r²SCAN with HSE06 band edges predicts that a N$_{\mathrm{O}}$ center in tetragonal bismuth copper oxyselenide (BiCuOSe) [P4/nmm] has a transition level above valence band (0/-1) of 0.00 eV and a transition level below conduction band (0/-1) of 1.13 eV.